DFT results

Formula & Space group & System & Functional & Remark & Magnetization M [μ_B/atom] \\
\hline
NaCaP & F-43m & - & r2SCAN & - & 0.00 \\
CaMnO3 & Pnma & - & r²SCAN+U & - & 0.00 \\
RhCu₆Au₂ & #38 & - & r2SCAN & - & 0.05 \\
Ba₆IrO₂ & #12 & - & r2SCAN & the magnetic order is undecided & 0.06 \\
Fe₂Ir & #63 & - & r2SCAN & not the ground state & 1.75 \\
Mn3Ni5 & Cmmm & - & r2SCAN & - & 0.74 \\
Cr₅Ir & #123 & (100) in-plane biaxial strain of -1% & PBEsol & doubtful & 0.08 \\
Sc₃InCN & #164 & - & r2SCAN & - & 0.04 \\
GdAuOS & #17 & - & r2SCAN & - & 0.00 \\
Fe₃Pt₂Ni & #12 & - & HSE06 & - & 1.84 \\
Ca₅MnO₆ & #12 & - & HSE06 & - & 0.00 \\
Ga2Ge2SeS & R3m & - & r²SCAN+rVV10 & - & 0.00 \\
K₄MnF₆ & #167 & - & r²SCAN+U & - & 0.45 \\
SiAs4Te8 & F-43m & - & r²SCAN+rVV10 & - & 0.00 \\
HfZrFe₄ & #164 & - & r2SCAN & - & 1.23 \\
Co₆OsAl & #187 & - & r2SCAN & the magnetic order is undecided & 1.04 \\